BaBe$_3$O$_4$ (space group P-62c, No. 190), temperature: 300, grain: 20 | r2SCAN meta-GGA | lattice thermal conductivity in its best direction at 300 K by the Boltzmann equation in r2SCAN 17.80 W/(m K) | mean lattice thermal conductivity with one isotope of each element at 300 K by the Boltzmann equation in r2SCAN 16.40 W/(m K) | share of the heat-carrying phonons' scattering that is by four-phonon collisions at 300 K by the Boltzmann equation in r2SCAN 3.5 % | free path beyond which half of the heat is carried at 300 K by the Boltzmann equation in r2SCAN 43.9 nm | lattice thermal conductivity along a at 300 K by the Boltzmann equation in r2SCAN 17.80 W/(m K) | lattice thermal conductivity along b at 300 K by the Boltzmann equation in r2SCAN 17.80 W/(m K)
BaOsO3 (space group Pm-3m) | DFT (PBEsol) | density 9.85 g/cm³ | energy above competing phases 121 meV/atom | states at Fermi level 0.66 per eV per atom
CHfN$_2$Ti$_3$ (space group Imm2, No. 44) | DFT (PBEsol) | lowest optical phonon at the zone centre (negative if imaginary) 202.7 cm⁻¹ | electron-phonon coupling constant λ 0.663 | electrons' mean free path at 300 K 2.747 nm
BeTe$_3$Zn$_2$(11-20) slab (space group P3m1, No. 156), slab thickness = 6.3 Å | HSE06 hybrid DFT | surface electron affinity 3.6 eV
Nb$_4$Os$_4$Sb$_3$Sn (space group P-43m, No. 215), neutral niobium vacancy (V$_{\mathrm{Nb}}$) | r2SCAN meta-GGA | change of the net moment by a vacancy 0.00 μB
L12 Pd3Sn (space group Pm-3m) | r2SCAN meta-GGA | mean on site force constant (Pd) 115 N/m | mean on site force constant (Sn) 105 N/m
InAlAs (In content 37.5%)/InAsP (P content 37.5%) heterojunction, coherently strained to (001)-oriented InP | HSE06+SOC | electron barrier from the first layer into the second -0.693 eV | hole barrier from the first layer into the second -0.221 eV | calculated first layer's gap 1.611 eV | calculated second layer's gap 0.697 eV
Y3Mg3CuSn2 (space group P-62m) | r2SCAN meta-GGA | interband ε2 (3 eV) 11 | interband ε2 (5 eV) 7.6
AuFeO$_6$Sr$_2$ (space group C2/m, No. 12) | r2SCAN+U | largest spin moment within a sphere 3.82 μB
Al$_3$Cu$_2$PdRhZn (space group P4mm, No. 99) | r2SCAN meta-GGA | states at Fermi level 0.28 per eV per atom
ordered OsAl$_{1.5}$Ga$_{0.5}$ (space group C2, No. 5) | r2SCAN meta-GGA | calculated band gap 0.6 eV
BaGa$_2$Ni$_2$ (space group P2$_1$/c, No. 14) | r2SCAN meta-GGA | plasma frequency 2.16 eV | rms Fermi velocity 2.62 ×10⁵ m/s | resistivity times mean free path 30.1 ×10⁻¹⁶ Ω m² | lowest plasma frequency 1.70 eV | highest plasma frequency 2.55 eV | resistivity times mean free path along best axis 23.6 ×10⁻¹⁶ Ω m²
CoNbO$_4$ (space group C2/m, No. 12), oxygen vacancy (V$_{\mathrm{O}}$), Wyckoff position 4i (0.26, 0, 0.64), chemical potentials set by the decomposition products | r2SCAN with HSE06 band edges (remark: further charges may be stable) | formation energy with Fermi level at valence band top (charge +1) 0.69 eV | formation energy with Fermi level at valence band top (charge 0) 2.98 eV
NZP-type calcium titanium phosphate, free holes | HSE06+SOC (remark: The holes are so heavy that they may hop rather than move in bands, which the calculation assumes) | Seebeck coefficient at 900 K (doping 1e+18 per cm³) 839 μV/K | Seebeck coefficient at 900 K (doping 1e+19 per cm³) 641 μV/K | Seebeck coefficient at 900 K (doping 1e+20 per cm³) 442 μV/K | Seebeck coefficient at 900 K (doping 1e+21 per cm³) 242 μV/K
Au$_4$HfZn$_2$ (space group R-3m, No. 166) | r2SCAN meta-GGA | formation energy -0.3 eV per atom
m-zirconium oxide, hydrogen–silicon defect pair (H$_{\mathrm{i}}$–Si$_{\mathrm{Zr}}$) | HSE06 hybrid DFT (remark: a level of Si_Zr–H_i may be missing) | metastable transition level above valence band (+1/0) 4.69 eV | metastable transition level below conduction band (+1/0) 0.51 eV | metastable transition level above valence band (0/-1) 2.32 eV | metastable transition level below conduction band (0/-1) 2.88 eV